Computed values

According to PET-OMat-S (machine-learned potential), NbTiSb in Pnma has a conventional cell volume (Z = 4) of 234.2 Å³.
According to OFR2, Fe3Si in Fm-3m has a conventional cell volume (16 atoms) of 170.1 Å³.
At the DFT-HSE06 level, MgLiCl2Br in P21/m shows a conventional cell volume of 229.8 Å³, a number of atoms in the cell of 10 and a volume per atom of 22.98 Å³.
According to BEEF-vdW, Sr6AsP2At3 in C2/m has a conventional cell volume of 904.2 Å³ and a number of atoms in the cell of 24.
According to r2SCAN+rVV10, CuInP2Se6 in R-3 has a conventional cell volume (hexagonal axes) of 1445 Å³ and a number of atoms in the cell of 60.
At the r2SCAN+U level, Ca2CoAlO5 in P1 shows a conventional cell volume (18 atoms) of 211.5 Å³ and a volume per atom of 11.75 Å³.
At the PET-OMat-S (machine-learned potential) level, In2Ga in Fm-3m shows a conventional cell volume of 324.6 Å³ and a number of formula units Z of 4.
At the MACE-MPA-0 (machine-learned potential) level, TiNbO4 in P21/c shows a conventional cell volume of 138.7 Å³ and a number of formula units Z of 2.
According to PET-OMat-S (machine-learned potential), Ga4In3SbAs6 in R3m has a conventional cell volume (hexagonal axes) of 1143 Å³, a number of atoms in the cell of 42 and a volume per atom of 27.22 Å³.
At the DFT-HSE06 level, KCaBr3 in R-3 shows a conventional cell volume (hexagonal axes, 30 atoms) of 1112 Å³ and a volume per atom of 37.07 Å³.
According to PET-MAD-S 1.6 (machine-learned potential), SnGeN2 in I-42d has a conventional cell volume of 230.7 Å³ and a number of formula units Z of 4.
At the MACE-MPA-0 (machine-learned potential) level, cotunnite-type calcium hydride in Pnma shows a conventional cell volume of 144.2 Å³, a number of atoms in the cell of 12 and a volume per atom of 12.02 Å³.
At the DFT-r2SCAN level, DyCo4B in P6/mmm shows a conventional cell volume (Z = 2) of 146.6 Å³.
At the DFT-HSE06 level, HgCaF4 in Cmmm shows a conventional cell volume of 197.9 Å³, a number of formula units Z of 2 and a volume per atom of 16.49 Å³.
At the DFT-r2SCAN level, Ca5Si2O8(CO3) in P21/c shows a conventional cell volume (76 atoms) of 969.8 Å³.
At the PET-OMAD-S (machine-learned potential) level, AlCu2Ti in P63/mmc shows a conventional cell volume (Z = 2) of 109.6 Å³.
According to DFT-r2SCAN, B2 PdAl in Pm-3m has a conventional cell volume of 28.42 Å³ and a number of formula units Z of 1.
At the DFT-PBEsol level, Ga2Tl2SeTe3 in Cmcm shows a conventional cell volume of 934.9 Å³ and a number of atoms in the cell of 32.
According to r2SCAN+D3(BJ), xenon in P63/mmc has a conventional cell volume (2 atoms) of 122.4 Å³.
According to DFT-PBE, AgCo3Nb2 in R-3m has a conventional cell volume (hexagonal axes) of 256.8 Å³ and a number of formula units Z of 3.
According to rev-vdW-DF2, Bi2SiWO8 in Pm has a conventional cell volume (Z = 1) of 182.6 Å³.
At the DFT-r2SCAN level, Ga6Au2Ca in P4/mmm shows a conventional cell volume (Z = 1) of 172.1 Å³.
According to N12-SX, Al2CaAs2 in R-3m has a conventional cell volume (hexagonal axes, 15 atoms) of 344.1 Å³.
At the DFT-PBEsol level, Zn3CdO4 in P-4m2 shows a conventional cell volume (8 atoms) of 101.8 Å³.